1. MnTe2 (P-3m1), in the unit cell of VTe2: rVV10 calculated band gap Eg 0.00 eV
2. C4H4ILiO5 (P21/c): r²SCAN+rVV10 bulk elastic modulus 18 GPa
3. low clinoenstatite MgSiO3, Pr on the Mg site, Wyckoff 4e, x = 0.24, y = 0.01, z = 0.46: HSE06 (remark: 4f levels left out) (-/+) defect level above the top of the valence band 5.77 eV, (-/+) defect level below the bottom of the conduction band 0.96 eV
4. NiGe2O5 (P1): r²SCAN+U largest local moment 1.69 μ_B, saturation magnetic polarisation Js 0.00 T, ferromagnetic stabilization energy relative to the lowest competing magnetic order -3 meV per magnetic atom